Simulation summary

formula; space group; functional; result
bismuth pyrotitanate (Bi2Ti2O7); C2/m; DFT-r2SCAN; "volume of the conventional unit cell 320.9 Å³; number of atoms in the cell 22"
Nb5W3; P4/mmm; DFT-PBEsol; "volume of the conventional unit cell 133.7 Å³; number of atoms in the cell 8"
cubic ZrO2; Fm-3m; PET-OMat-S (machine-learned potential); volume of the conventional unit cell (Z = 4) 134.0 Å³
IrSiZr; P-62m; r2SCAN+SOC; "volume of the conventional unit cell 149.3 Å³; number of formula units Z 3"
CuF2Na; P63/mmc; DFT-r2SCAN; "volume of the conventional unit cell (8 atoms) 91.31 Å³; volume per atom 11.41 Å³"
ScInAl2N4; Pm; DFT-PBEsol; "volume of the conventional unit cell 100.4 Å³; number of formula units Z 1"
AgBa2LiP2; C2/m; r2SCAN+rVV10; "volume of the conventional unit cell 612.0 Å³; number of formula units Z 4"
TiO2; I4/mmm; DFT-r2SCAN; "volume of the conventional unit cell 284.6 Å³; number of formula units Z 8; volume per atom 11.86 Å³"
sulfur dioxide (SO2); Fm-3m; r2SCAN+D3(BJ); "volume of the conventional unit cell 114.9 Å³; number of atoms in the cell 12"
Rh3Zn2Zr; P-3m1; DFT-r2SCAN; volume of the conventional unit cell (Z = 2) 176.1 Å³
AgPd; Pmmn; DFT-PBEsol; "volume of the conventional unit cell 62.10 Å³; number of atoms in the cell 4"
zircon-type lutetium phosphate; I41/amd; DFT-PBEsol; "volume of the conventional unit cell 274.8 Å³; number of atoms in the cell 24"
layered perovskite rubidium tetrafluoromanganate(II); -; DFT-r2SCAN; "volume of the conventional unit cell 247.5 Å³; number of formula units Z 2; volume per atom 17.68 Å³"
InMg2Sn; P4/mmm; DFT-r2SCAN; "volume of the conventional unit cell (Z = 1) 92.28 Å³; volume per atom 23.07 Å³"
thiogallate-type cadmium aluminum selenide; -; DFT-PBE; "volume of the conventional unit cell 374.6 Å³; number of formula units Z 2"
F8Mg2NaV; Cmmm; r2SCAN+U; "volume of the conventional unit cell 280.6 Å³; number of formula units Z 2; volume per atom 11.69 Å³"